Computed values

formula & space group & case & functional & remark & result \\
\hline
Sc/ZnSe (001) Schottky junction & - & - & r²SCAN with HSE06 band edges & this method failed a lab check: a barrier's change between two contacts on one III–V crystal; this method failed a lab check: a barrier's change between two nitrides or other such compounds on Si or Ge & Schottky barrier height for electrons 0.63 eV; Schottky barrier height for holes 1.66 eV \\
Hf4ZnAlN2 & No. 187 & - & r²SCAN & - & cell volume per atom 16 Å³ per atom \\
half-Heusler TaIrGe & - & (110) biaxial strain, ε = +2% & rSCAN & - & total energy per atom referenced to zero strain 14.77 meV/atom; average of the two in-plane principal stresses (tension taken as positive) 6.561 GPa \\
Bi2O2(SO3) & P1 & - & r²SCAN & - & NN S–O separation 1.50 Å; NN Bi–O separation 2.16 Å \\
Sr2SmCu2NbO8 & I4/mcm & - & r²SCAN shifted to the HSE06 gap & - & long-wavelength index of refraction 2.24; high-frequency dielectric constant ε∞ 5.02; n at 589 nm 2.37; Δn(λ → ∞) 0.259; optical birefringence at 589 nm 0.366; Abbe coefficient 10 \\
Tl5Te3 & No. 140 & - & r²SCAN+rVV10 & - & equilibrium crystal shape (ECS) elongation 1; flatness of the Wulff polyhedron 1.06; percentage area of the main crystallographic form in the equilibrium habit 33 %; mean surface energy of the equilibrium morphology 0.37 J m⁻²; 5 nm particle formation energy -0.247 eV atom⁻¹; Wulff shape sphericity Ψ 0.97 \\
MgScZrN3 & No. 63 & - & AFQMC on cohesion (against r²SCAN) & - & AFQMC correction to the cohesive energy 0.00 eV atom⁻¹ \\
YNbPd2Se5 & No. 25 & - & r²SCAN+rVV10 & - & energy relative to competing phases 81 meV/atom; D(EF) 0.27 per eV per atom \\
MoTe2/PtSSe vdW heterojunction & - & - & r²SCAN+rVV10 with HSE06 band edges & - & conduction band offset (top layer relative to the bottom layer) 0.117 eV \\
hexagonal V2AlC (0001)/TiO2 (101) (I4_1/amd) stack & - & - & r²SCAN+rVV10 with HSE06 band edges & this method failed a lab check: a barrier's change between two metals on one substrate & Schottky barrier height for electrons 0.138 eV; Schottky barrier height for holes 3.45 eV \\
Hg3Te2S & No. 44 & - & r²SCAN+rVV10 & - & calculated density 7.83 g/cm³; energy relative to competing phases 29 meV/atom; E_coh per atom 1.88 eV atom⁻¹; D(EF) 0.01 per eV per atom \\
Sn4GeTe4Se & No. 160 & - & r²SCAN+SOC & - & energy separation of the spin-split valence bands 200 meV; valence-band spin-splitting constant 2.1 eV Å; energy separation of the spin-split conduction bands 130 meV; linear spin-splitting coefficient of the conduction band 3.3 eV Å \\
amorphous Ga17Sb15Te62Se6 & - & - & r²SCAN+rVV10 & a learned potential made the glass & harmonic specific heat at 500 K 0.217 kJ/(kg K); harmonic specific heat at 600 K 0.217 kJ/(kg K) \\
HfZr2Li3 & I4/mmm & - & PET-OMAD-S (machine-learned potential) & - & cell volume per atom 18 Å³ per atom \\
ScFe4P12 & No. 204 & - & r²SCAN & - & ħω_p (intraband, unscreened) 1.59 eV; energy of the lowest plasmon mode 22.06 eV; opaque-surface solar absorptance α_sol 56 %; T_lum (film thickness 10 nm) 27 %; absorptive part ε2 of the interband dielectric function averaged from 800 to 2500 nm 9.3 \\
Mg5VCl12 & No. 12 & - & HSE06 & - & maximum magnitude of the atomic-sphere moment μ(V) 2.50 μB \\
cubic Co2MnSi (110)/bcc K (110) & - & - & r²SCAN+rVV10 & - & work per unit area to separate the interface into two free surfaces 1.12 J m⁻²; minimum interfacial distance 3.02 Å; contact potential difference 2.38 eV \\
2H-MoS2 & No. 194 & calculated at 600 K & r²SCAN+rVV10 & - & median group velocity of heat-carrying phonons along the direction of lowest thermal conductivity 1.7 km/s; median τ of heat-carrying phonons along the direction of lowest κ 48 ps \\
rhombohedral NaInS2 (10-14)/cubic CaO (100) & - & - & r²SCAN+rVV10 & - & work per unit area to separate the interface into two free surfaces 0.498 J m⁻²; minimum interfacial distance 2.20 Å; dipole-induced potential shift at the interface 1.28 eV \\
Ba4ZnTiTa2O12 & No. 123 & - & r²SCAN & - & Ta 5d electron count per atom (filled states) 2.4; centre of gravity of the occupied Ta 5d states with respect to the top of the valence band -3.80 eV; O 2p electron count per atom (filled states) 5.1; centre of gravity of the occupied O 2p states with respect to the top of the valence band -2.46 eV \\
C17H15BrO & No. 5 & - & r²SCAN+rVV10 & - & C44 5.0 GPa; C55 6.2 GPa; C66 3.6 GPa; C15 4.3 GPa; C25 0.2 GPa; C35 -3.3 GPa \\
Y4Ti3GeO14 & No. 166 & Ti(Ge), in the growth environment that most promotes this defect & r²SCAN with HSE06 band edges & further charges may be stable & energy of formation for net charge +3 with the electron chemical potential at the VBM -2.15 eV; energy of formation for net charge +2 with the electron chemical potential at the VBM -1.35 eV; energy of formation for net charge 0 with the electron chemical potential at the VBM 0.15 eV \\
CsTh2I5 & No. 1 & - & r²SCAN+rVV10 & - & magnetization M 0.0 μB per atom \\
YbPdIn & P-62m & - & r²SCAN & - & heat of formation -0.8 eV atom⁻¹ \\
UNp2O6 & No. 71 & - & r²SCAN & - & average electron effective mass 6.40 m₀ \\
C10H18MnN4O10 & No. 12 & - & HSE06 & - & computed lowest direct bandgap 2.72 eV \\
Ca4BiSbN & I4mm & - & r²SCAN+rVV10 & - & intraband plasma frequency 2.47 eV; root-mean-square Fermi velocity 3.91 ×10⁵ m/s; ρλ 33.3 ×10⁻¹⁶ Ω m²; minimum plasma frequency 2.07 eV; Drude plasma energy (maximum over directions) 2.64 eV; product of resistivity and electron mean free path along the most favourable axis 29.1 ×10⁻¹⁶ Ω m² \\
CsV2AsO8 & P-3 & - & r²SCAN & - & average QTAIM atomic volume of Cs 35.3 Å³; average QTAIM atomic volume of V 7.8 Å³; average QTAIM atomic volume of As 5.6 Å³; average QTAIM atomic volume of O 16.1 Å³ \\
La3Y5O12 & No. 6 & - & r²SCAN & - & hole effective mass (harmonic mean over directions) 2.069 m₀; Y2O3–La2O3 mixing energy (Pnma endmembers as reference) 24.22 meV/atom \\
PtAuSn2 & No. 59 & - & r²SCAN & - & avg. Bader charge (Pt) -1.05 e; avg. Bader charge (Au) -0.58 e; avg. Bader charge (Sn) 0.81 e \\
AgTlGeF6 & No. 216 & - & HSE06@PBE & - & computed lowest direct bandgap 5.054 eV \\
tetragonal Zr3GeO8 (001)/cubic Lu2O3 (100) & - & - & r²SCAN+rVV10 & - & work per unit area to separate the interface into two free surfaces 1.99 J m⁻²; minimum interfacial distance 2.13 Å; dipole-induced potential shift at the interface 0.00146 eV \\